Calculated properties

| Crystal | Space group | Method | States at the Fermi level per eV per atom of its element (Te 5p) |
|---|---|---|---|
| Y₄GaGeTe₂ | P2/m, No. 10 | r2SCAN+rVV10 | 0.082 |